Crystal & Space group & Method & Result \\
\hline
hexagonal Nb₂Mn₃Ir & P6₃/mmc & DFT-r2SCAN & unit cell volume (12 atoms) 178.4 Å³ \\
YOs2B2 & Fddd & DFT-r2SCAN & cell volume V (Z = 8) 582.0 Å³ \\